Crystal  Symmetry  Theory  Bulk modulus K [GPa]
KMgB4  No. 191  r2SCAN  108
Nb3N2  No. 167  PBEsol  294
TmAsSe  No. 62  r2SCAN  84
C6H8MnO4S2  No. 18  r2SCAN+rVV10  24